Computed values

## InIr₄La (space group F4̄3m)
r2SCAN results
volume of the unit cell (24 atoms): 436.3 Å³
volume per atom: 18.18 Å³

## GeIrTi (space group F4̄3m)
PBEsol+SOC results
unit cell volume: 205.3 Å³
number of atoms in the cell: 12